Simulation summary

monoclinic CuIrLa4 (P21/m)
functional: DFT (r2SCAN)
Cu 3d electron count per atom (filled states): 9.7
band center ε_3d − E_F of occupied Cu states: -3.22 eV

monoclinic C6H8Cl2CuN2 (C2/m)
functional: r2SCAN+rVV10
C 2p electron count per atom (filled states): 2.8
centre of gravity of the occupied C 2p states with respect to the top of the valence band: -5.43 eV
Cl 3p electron count per atom (filled states): 5.6
centre of gravity of the occupied Cl 3p states with respect to the top of the valence band: -1.69 eV

orthorhombic Al5Cu3La (Cmcm)
functional: DFT (r2SCAN)
La 5d electron count per atom (filled states): 2.1
band center ε_5d − E_F of occupied La states: -2.08 eV
La 4f electron count per atom (filled states): 0.2
band center ε_4f − E_F of occupied La states: -1.58 eV
Cu 3d electron count per atom (filled states): 9.7
band center ε_3d − E_F of occupied Cu states: -4.02 eV

BaTeSe2 (P2/m)
functional: r2SCAN+rVV10
Ba 5p electron count per atom (filled states): 6.0
centre of gravity of the occupied Ba 5p states with respect to the top of the valence band: -13.44 eV
Te 5s electron count per atom (filled states): 2.0
centre of gravity of the occupied Te 5s states with respect to the top of the valence band: -11.07 eV
Te 5p electron count per atom (filled states): 3.8
centre of gravity of the occupied Te 5p states with respect to the top of the valence band: -3.23 eV

monoclinic PdAsSe4 (P2/m)
functional: r2SCAN+rVV10
Pd 4d electron count per atom (filled states): 8.7
band center ε_4d − E_F of occupied Pd states: -4.20 eV
As 4s electron count per atom (filled states): 1.7
band center ε_4s − E_F of occupied As states: -11.33 eV
As 4p electron count per atom (filled states): 2.8
Se 4p electron count per atom (filled states): 4.3

triclinic In2Zn2HgI6 (P-1)
functional: r2SCAN+rVV10
Hg 5d electron count per atom (filled states): 10
centre of gravity of the occupied Hg 5d states with respect to the top of the valence band: -5.77 eV
Zn 3d electron count per atom (filled states): 10
centre of gravity of the occupied Zn 3d states with respect to the top of the valence band: -7.08 eV
In 5s electron count per atom (filled states): 1.9
centre of gravity of the occupied In 5s states with respect to the top of the valence band: -3.12 eV

orthorhombic Al9Ir3Zr2 (Cmcm)
functional: DFT (r2SCAN)
Zr 4d electron count per atom (filled states): 3.2
band center ε_4d − E_F of occupied Zr states: -2.67 eV
Ir 5d electron count per atom (filled states): 8.2
band center ε_5d − E_F of occupied Ir states: -3.99 eV
Al 3p electron count per atom (filled states): 2.2
band center ε_3p − E_F of occupied Al states: -4.41 eV

tetragonal Pb4GeS5 (I4)
functional: r2SCAN+rVV10
S 3p electron count per atom (filled states): 4.6
centre of gravity of the occupied S 3p states with respect to the top of the valence band: -2.86 eV

monoclinic BiIn6Mg2 (C2/m)
functional: DFT (r2SCAN)
In 5s electron count per atom (filled states): 1.4
band center ε_5s − E_F of occupied In states: -4.71 eV
In 5p electron count per atom (filled states): 2.0
band center ε_5p − E_F of occupied In states: -3.46 eV
Bi 6s electron count per atom (filled states): 1.9
band center ε_6s − E_F of occupied Bi states: -10.82 eV

monoclinic C11H15ClN2O2 (P21/m)
functional: r2SCAN+rVV10
C 2p electron count per atom (filled states): 2.8
centre of gravity of the occupied C 2p states with respect to the top of the valence band: -5.19 eV
H 1s electron count per atom (filled states): 0.6
centre of gravity of the occupied H 1s states with respect to the top of the valence band: -5.34 eV
O 2p electron count per atom (filled states): 4.4
centre of gravity of the occupied O 2p states with respect to the top of the valence band: -3.90 eV

TlLa7Cl12 (R-3)
functional: r2SCAN+rVV10
Tl 6p electron count per atom (filled states): 2.2
centre of gravity of the occupied Tl 6p states with respect to the top of the valence band: -1.37 eV
Cl 3p electron count per atom (filled states): 5.4
centre of gravity of the occupied Cl 3p states with respect to the top of the valence band: -5.95 eV

tetragonal GaMgAg2Te4 (I-4)
functional: r2SCAN+rVV10
Ag 4d electron count per atom (filled states): 9.8
band center ε_4d − E_F of occupied Ag states: -3.80 eV
Ga 4s electron count per atom (filled states): 1.1
band center ε_4s − E_F of occupied Ga states: -7.02 eV
Ga 4p electron count per atom (filled states): 1.9
Te 5s electron count per atom (filled states): 1.8